Computed values

Y2Ge (I212121) by DFT-r2SCAN => volume of the conventional unit cell 4089 Å³, number of atoms in the cell 156
TiNi3 (P63/mmc) by PET-OMat-S (machine-learned potential) => unit-cell volume (Z = 2) 93.38 Å³
Ti (P6/mmm) by GFN1-xTB (tight binding) => unit cell volume 54.55 Å³, number of atoms in the cell 3
Pd5Au (P4/mmm) by DFT-PBEsol => cell volume V 89.52 Å³, number of formula units Z 1, volume per atom 14.92 Å³
Mg2PBr (P-6m2) by rev-vdW-DF2 => unit cell volume (12 atoms) 335.2 Å³, volume per atom 27.93 Å³
AsTeF (P2) by r2SCAN+rVV10 => unit cell volume (72 atoms) 1636 Å³
WC-type TaC (P-6m2) by SCAN => unit-cell volume 22.72 Å³, number of atoms in the cell 2
CrAs2 (P63/mmc) by B3LYP => cell volume V (Z = 2) 105.7 Å³, volume per atom 17.62 Å³